crystal & symmetry & method & result \\
\hline
tetragonal Bi$_{2}$Li$_{3}$Pd$_{2}$ & P-4m2 & r2SCAN meta-GGA & volume of the unit cell (7 atoms) 132.6 Å³; volume per atom 18.94 Å³ \\
monoclinic MgTe$_{4}$V$_{2}$ & C2/m & SevenNet-l3i5 (machine-learned potential) & cell volume V 359.1 Å³; number of formula units Z 2; volume per atom 25.65 Å³ \\
hexagonal CaZn$_{5}$ & P6/mmm & PET-OMAD-S (machine-learned potential) & cell volume V (Z = 1) 100.2 Å³; volume per atom 16.69 Å³ \\
cubic ordered Na$_{0.75}$Li$_{0.25}$I & Pm-3m & PET-OMAD-S (machine-learned potential) & unit-cell volume 250.1 Å³; number of atoms in the cell 8 \\